Simulation summary

## NiPtO₃ [R3̄]
r2SCAN+U shifted to the HSE06 gap results
index of refraction at 589 nm for light polarized perpendicular to the c-axis: 2.68
refractive index n in the crystallographic c direction at λ = 589 nm: 2.63

## TaRuRhZn [F-43m]
r2SCAN results
σ_abs/V for a small spherical nanoparticle in water at λ = 400–700 nm: 7.8 μm²/μm³
σ_abs/V for a small spherical nanoparticle in water at λ = 700–1350 nm: 3.2 μm²/μm³

## Cd₂Pb₂SeTe₃ [P3m1], on the lattice of Cd2Hg2SeTe3
sX-LDA results
calculated E_g^dir: 1.736 eV

## HoFeSi [P4/nmm]
r2SCAN results
real permittivity ε′ at 633 nm: 1.3
imaginary part of the relative permittivity at 633 nm: 14

## Ba₂ZnBi₃ [Pmm2]
r2SCAN+rVV10 results
N(E_F) with SOC: 0.68 per eV per atom

## C₁₄H₁₈BrClN₂ [P1̄]
r2SCAN+rVV10 results
electron effective mass at 5° from [110]: 7.7 m0
electron effective mass at 6° from [11̄0]: 17 m0

## TiSi₂O₆ [C222]
r2SCAN results
remark: doubtful
effective mass of electrons: 3.61 m0

## m-zirconium(IV) oxide, C–vacancy defect pair (CO–VO)
HSE06 results
metastable ε(5+/4+) − E_v: 2.52 eV
metastable E_c − ε(5+/4+): 2.69 eV
metastable ε(4+/3+) − E_v: 2.64 eV
metastable E_c − ε(4+/3+): 2.56 eV
metastable ε(3+/2+) − E_v: 2.81 eV
metastable E_c − ε(3+/2+): 2.40 eV

## Fe₃Ge₂ [R3̄m]
r2SCAN results
pressure derivative of the highest mode frequency: 5.2 cm-1/GPa
Gruneisen parameter of the highest phonon mode: 2.00
γ_min for phonon modes with ω ≥ 50 cm-1: 0.47
B_0: 122 GPa

## dichromium carbide [P3̄m1]
r2SCAN results
E_form: 0.08 eV/atom

## Ca₃In₂As₄ [Pnnm], (010)-oriented surface, top layer Ca, then As
r2SCAN+rVV10 results
surface energy: 0.86 J m-2

## GeSbP [Pm], at 600 K
r2SCAN+rVV10 results
frequency below which phonons contribute 50% of κ_L in 100 nm grains: 59 1/cm
frequency below which phonons contribute 90% of κ_L in 100 nm grains: 129 1/cm

## Ti(0001) (P6₃/mmc)/MgO(100) (Fm3̄m), coincidence cell 2
r2SCAN+rVV10 results
d_min (film–substrate): 2.12 Å
interface dipole Δ: 3.24 eV

## Ti₄RhPt₃ [Pm]
r2SCAN results
plasma energy ħω_p: 2.88 eV
√⟨v_F²⟩: 2.90 ×10⁵ m/s
ρ·λ: 18.2 ×10⁻¹⁶ Ω m²
min. plasma freq.: 2.83 eV
maximum plasma frequency: 2.96 eV
figure of merit ρλ along the optimal transport axis: 17.2 ×10⁻¹⁶ Ω m²

## LiBr(110) (Fm3̄m)/Ag₂GeO₃(001) (P2₁2₁2₁)
r2SCAN+rVV10 results
ideal work of separation (W_sep): 1.12 J m-2
d_min (film–substrate): 1.82 Å
interface dipole Δ: -0.812 eV

## Co₂FeAl [P4/mmm], Al 2p core electrons, reference: aluminium, in space group 225
r2SCAN results
core-level binding energy referenced to the Fermi level: 71.83 eV
core-level ΔE_b: -0.87 eV
initial-state CLS: -1.31 eV
BE shift due to core-hole screening: 0.44 eV

## La4ZnGeO [Cmcm]
r2SCAN results
La–O nearest-neighbor distance: 2.43 Å
La–Ge nearest-neighbor distance: 3.01 Å
La–Zn nearest-neighbor distance: 3.04 Å

## NaPb₂PuO₆ [R3]
r2SCAN results
valence band effective density of states N_v at 300 K: 7.5e+19 cm⁻³
spacing between the uppermost valence band and the next one of like spin: 0.45 eV
separation of the valence-band edges of the two spin channels: 0.04 eV

## Sc₂ZrCu [P4/mmm]
r2SCAN results
reflectance at a wavelength of 450 nm: 53 %
reflectance at a wavelength of 550 nm: 56 %
reflectance at a wavelength of 633 nm: 53 %
reflectance at a wavelength of 650 nm: 54 %

## CsLiSnTe₂ [C2/m]
r2SCAN+rVV10 results
E_hull: 72 meV per atom
crystal binding energy relative to isolated atoms: 3.01 eV/atom
theoretical density: 4.37 g/cm³
DFT+SOC formation energy: -0.832 eV/atom

## C₁₁H₁₀ClNO₃ [P2₁]
r2SCAN+rVV10 results
electron DOS mass m_de: 6.2 m0
300 K effective density of conduction-band states N_C: 3.8e+20 cm⁻³
gap to the next-higher conduction band: 0.00 eV
hole effective mass: 43 m0
density of states effective mass of holes: 19 m0
valence band effective density of states N_v at 300 K: 2.1e+21 cm⁻³

## C15 ScAl2 [Fd-3m], Si substituting for Al, 1 in 16
PBEsol results
electronic density of states near the Fermi level (within about 0.4 eV): 0.513 states/eV per atom

## GdRu2B2 [Fddd]
PBEsol results
room-temperature resistivity: 54.0 μΩ cm

## Mg₃La₃AlGa₂Si₃ [C2]
PET-OMat-S (machine-learned potential) results
volume: 23.9 Å3/atom

## InMoO₄ [Cmmm], (010)-oriented surface, top layer O, then InMoO₂
r2SCAN+U results
height of occupied surface states above the valence-band maximum (VBM): 0.67 eV
depth of empty surface states below the conduction band minimum: 0.12 eV
mean of the two principal surface stresses (tension positive): 1.6 N/m

## lanthanum orthovanadate [I4₁/a]
r2SCAN results
root mean square atomic displacement (La, ∥ c, 298 K): 0.070 Å
rms displacement of La perpendicular to c at 298 K: 0.079 Å
root mean square atomic displacement (V, ∥ c, 298 K): 0.077 Å
rms displacement of V perpendicular to c at 298 K: 0.066 Å
root mean square atomic displacement (O, ∥ c, 298 K): 0.096 Å
rms displacement of O perpendicular to c at 298 K: 0.096 Å

## Ca4ScGa5O13 [I-4]
r2SCAN results
remark: doubtful: the cells may differ in a second way, such as a distortion that only some of them made, so their differences needn't come from the stated change
ε_∞ (isotropic average): 3.014

## Ti₃CuZn₂ [P4/mmm]
r2SCAN results
real permittivity ε′ at 633 nm: 0.34
imaginary part of the relative permittivity at 633 nm: 17

## SrSn₃F₁₂ [P2₁]
HSE06 results
calculated band gap: 4.88 eV

## ordered Ba₂.₅Sr₀.₅Zn₂ [P4/mmm]
r2SCAN results
remark: metallic, and in good metals electrons carry most of the heat
bulk modulus divided by modulus of rigidity: 1.42
compressional wave velocity: 2.81 km s⁻¹
shear wave velocity: 1.70 km s⁻¹
Debye sound velocity v_D: 1.87 km s⁻¹
Θ_D: 165 K
κ_ph,min: 0.30 W/(m·K)

## PtSeS [P3m1], holes
HSE06 + spin-orbit coupling results
peak thermoelectric power factor per relaxation time at 300 K for a thermopower magnitude of 100 μV/K or more: 5.5 ×10¹⁰ W/(m K² s)

## AgIr₂S₄ [Fd3̄m], neutral S vacancy defect (VS), S-rich
r2SCAN results
E_f: 2.42 eV